Simulation summary

Within r²SCAN, Sc2Pt4GaGe (space group P4/mmm, no. 123) is found to have a volume of the conventional unit cell (Z = 1) of 128.1 Å³ and a volume per atom of 16.01 Å³.
PtMoO4 (space group C2/c, no. 15) was studied in r2SCAN+U, where its volume of the conventional unit cell equals 393.4 Å³ and its number of atoms in the cell equals 24.
GaAl3 (space group Cmmm) was studied in HSE, where its volume of the conventional unit cell equals 132.7 Å³, its number of atoms in the cell equals 8 and its volume per atom equals 16.59 Å³.
Na3AgF3Br (space group Pm-3m, no. 221) was studied in r²SCAN, where its volume of the conventional unit cell equals 135.9 Å³, its number of atoms in the cell equals 8 and its volume per atom equals 16.99 Å³.
21R-SiC (space group R3m) was studied in GFN1-xTB (tight binding), where its volume of the conventional unit cell (hexagonal axes, Z = 21) equals 473.9 Å³ and its volume per atom equals 11.28 Å³.
Within r2SCAN+rVV10, CuGeAsTe (space group I212121, no. 24) is found to have a volume of the conventional unit cell of 383.7 Å³, a number of formula units Z of 4 and a volume per atom of 23.98 Å³.
Hf2ZrGa3Al6 (space group Fmmm, no. 69) was studied in GGA-PBEsol, where its volume of the conventional unit cell (Z = 4) equals 814.2 Å³.
Within r²SCAN, MnB4 (space group Pnnm) is found to have a volume of the conventional unit cell (10 atoms) of 72.00 Å³.
Within r²SCAN, Sr3Y8CuF32 (space group P1, no. 1) is found to have a volume of the conventional unit cell (Z = 1) of 576.8 Å³.
InGaO2 (space group R3m, no. 160) was studied in LDA, where its volume of the conventional unit cell (hexagonal axes) equals 183.7 Å³ and its number of formula units Z equals 3.
Within MACE-MPA-0 (a learned potential that was trained on PBE), at its own relaxed structure and not DFT's, Heusler Pd2HfAl is found to have a volume of the conventional unit cell (Z = 4) of 265.1 Å³.
Within SevenNet-0 (machine-learned potential), cubic rubidium magnesium trifluoride is found to have a volume of the conventional unit cell (Z = 1) of 70.42 Å³.
AgAlSeS (space group I212121, no. 24) was studied in optB86b-vdW, where its volume of the conventional unit cell (16 atoms) equals 364.6 Å³.
Within r2SCAN+rVV10, SrGa2I6 (space group R3, no. 146) is found to have a volume of the conventional unit cell (hexagonal axes) of 1119 Å³ and a number of atoms in the cell of 27.
Within HSE, Zr3ScAu4 (space group I4mm) is found to have a volume of the conventional unit cell of 317.5 Å³ and a number of formula units Z of 2.
Within LDA, In3GaBi4 (space group P-4m2) is found to have a volume of the conventional unit cell (8 atoms) of 280.5 Å³ and a volume per atom of 35.06 Å³.
W2RuPt3Ni2 (space group Fmmm, no. 69) was studied in GGA-PBEsol, where its volume of the conventional unit cell equals 441.2 Å³, its number of atoms in the cell equals 32 and its volume per atom equals 13.79 Å³.
InGa3P4 (space group Amm2, no. 38) was studied in GFN1-xTB (tight binding), where its volume of the conventional unit cell equals 370.7 Å³ and its number of formula units Z equals 2.
NaMn3Te6 (space group P-3m1, no. 164) was studied in r2SCAN+rVV10, where its volume of the conventional unit cell (10 atoms) equals 262.1 Å³.
SrYAu2Zn2 (space group C2/m, no. 12) was studied in HSE, where its volume of the conventional unit cell (12 atoms) equals 280.9 Å³.
Within GGA-PBEsol, YSc2In2N5 (space group Imm2, no. 44) is found to have a volume of the conventional unit cell (Z = 2) of 247.0 Å³.
Within GGA-PBEsol, RuS2 (space group P42/mnm) is found to have a volume of the conventional unit cell (Z = 2) of 101.4 Å³ and a volume per atom of 16.89 Å³.
Cd5S4Te (space group R3m, no. 160) was studied in SCAN+rVV10, where its volume of the conventional unit cell (hexagonal axes, 30 atoms) equals 800.8 Å³.
Within r²SCAN, Ga2MoO6 (space group P42/mnm) is found to have a volume of the conventional unit cell of 185.8 Å³, a number of atoms in the cell of 18 and a volume per atom of 10.32 Å³.
6R-tantalum(IV) selenide was studied in r2SCAN+rVV10, where its volume of the conventional unit cell (hexagonal axes) equals 397.4 Å³ and its number of atoms in the cell equals 18.
Sr3FeRuO7 (space group I4mm) was studied in r2SCAN+U, where its volume of the conventional unit cell (Z = 2) equals 316.1 Å³.
MnNiGaGe2 (space group P4/nmm, no. 129) was studied in r²SCAN, where its volume of the conventional unit cell (Z = 2) equals 150.9 Å³.
MgAl2SiN4 (space group Pmn21, no. 31) was studied in r²SCAN, where its volume of the conventional unit cell equals 168.0 Å³ and its number of atoms in the cell equals 16.
BaCdAl (space group I4/mmm, no. 139) was studied in PET-OMAD-S (machine-learned potential), where its volume of the conventional unit cell (12 atoms) equals 358.3 Å³.
Within HSE, Zn2TaN3 (space group Cmc21, no. 36) is found to have a volume of the conventional unit cell of 304.9 Å³ and a number of atoms in the cell of 24.
SiGe (space group P-4m2) was studied in r²SCAN, where its volume of the conventional unit cell equals 170.6 Å³ and its number of formula units Z equals 4.
Nb2Co4GaSn (space group R-3m, no. 166) was studied in GGA-PBE, where its volume of the conventional unit cell (hexagonal axes, Z = 3) equals 336.7 Å³ and its volume per atom equals 14.03 Å³.